PBEsol run on Ni3RhAl4 (space group Im-3m) finished: volume = 12.2 Å³/atom
HSE06 run on TaScMg₂O₆ (space group R3̄, #148) finished: calculated band gap = 6.19 eV
PBEsol run on Zr₂CN(101̄0) slab (space group R3̄m, #166), 5.6-Å-thick slab finished: density of states within about 0.2 eV of the Fermi level = 0.602 states/eV per atom
r²SCAN+rVV10 run on NiBaC₂ (space group Cmcm, #63) finished: bulk modulus = 100 GPa
PET-OMat-S (machine-learned potential) run on LiBPbO₄ (space group I4̄, #82), at the lattice parameters of LiBGeO₄ finished: lowest optical phonon at the zone centre (negative if imaginary) = 146.6 cm⁻¹
r²SCAN+rVV10 run on MnK₂AsCl (space group P4/nmm, #129) finished: mean electron mass = 0.37 m_e
PBE run on YInO2 (space group P63mc), no spin finished: density = 5.38 g/cm³, cohesive energy = 5.51 eV/atom
HSE06 run on ordered BeTe₀.₂₅Se₀.₇₅ (space group R3m, #160) finished: calculated least direct gap = 3.56 eV
PBEsol run on CdCSe₃ (space group R3̄c, #167) (remark: doubtful: the gap is so narrow that the bands may be inverted) finished: mean electron mass = 0.28 m_e
r2SCAN run on CsIBr2 (space group R-3m) finished: electronic permittivity = 3.53, lowest optical vibration at Γ = 40 cm⁻¹, highest vibration at Γ, with the longitudinal shift = 210 cm⁻¹
r2SCAN run on V₃BC (space group C2/m, #12) finished: density = 5.80 g/cm³, cohesive energy = 6.23 eV/atom, states at Fermi level = 0.37 per eV per atom
PBEsol+DMFT at 600 K, paramagnetic run on V₄Mn₃LaO₁₂ (space group Im3̄, #204), double counting: following, kelvin: 600 finished: paramagnet's gap by DMFT = 0.3 eV, paramagnet's largest lasting local moment along one axis by DMFT = 4.0 μB, largest instantaneous local moment along one axis by DMFT = 4.02 μB
r2SCAN run on NbScMg₂O₆ (space group R3, #146) finished: depth of the polar well = 51.7 meV per atom
r²SCAN+U run on Fe7O10 (space group C2/m) finished: density = 4.85 g/cm³, energy above competing phases = 59 meV/atom
HSE06 run on CuBiBaS₃ (space group P4/nmm, #129) finished: calculated least direct gap = 0.78 eV
PET-OMat-S (machine-learned potential) run on NiTiGe half-Heusler (remark: without LO-TO splitting) finished: top optical phonon = 274 cm-1
HSE06 run on AlInSiS₄ (space group I222, #23) finished: calculated band gap = 3.53 eV
PBEsol barriers and modes in the five-frequency model run on Sn in the Cu matrix at 345 °C finished: log10 of the solute's D in cm²/s = -16.57
r2SCAN run on orthorhombic palladium disulfide finished: static permittivity = 11.8
r²SCAN+rVV10 run on SnSiTe₃ (space group P3̄1m, #162) finished: energy of formation = -0.19 eV/atom
PET-OMat-S (machine-learned potential) run on AuCu3-type YIn3 (space group Pm-3m) finished: lowest optical phonon at the zone centre (negative if imaginary) = 87.47 cm⁻¹
PBE run on NiScB₂ (space group Pnma, #62) finished: density = 5.04 g/cm³, energy above competing phases = 67 meV/atom, cohesive energy = 5.97 eV/atom, states at Fermi level = 0.40 per eV per atom
VASP (PBEsol) run on zinc-doped GaSb with a dopant concentration of 10^20.62 cm⁻³, annealed at 400 °C after growth at 700 °C, an anion share of 0.66 and a hydrogen partial pressure of 10^−1 bar finished: log10 of the holes per cm³ = 20.62
MACE-MPA-0 (machine-learned potential) run on hexagonal nickel(II) telluride finished: elastic constant C44 = 34.80 GPa, Poisson's ratio (Hill average) = 0.331, longitudinal speed of sound in a polycrystal = 4.120 km/s, transverse speed of sound in a polycrystal = 2.069 km/s, elastic Debye temperature = 260.1 K